Computed values

Compound  Space group  System  Method  Result
Al1 Au6 Ga2  P-62m  -  r2SCAN meta-GGA  energy above hull (E_hull) 95 meV per atom; cohesive energy Ec 3.43 eV atom⁻¹; N(EF) 0.28 per eV per atom; bare electronic specific heat coefficient γ 5.94 mJ/(mol K²); mass density 14.23 g/cm³; DFT+SOC formation energy -0.123 eV atom⁻¹
Au1 Ni1 Pt4(110) surface  P4/mmm  7.8 Å thick film  PBEsol+DMFT  electronic specific heat coefficient 36.546 mJ/(mol K²)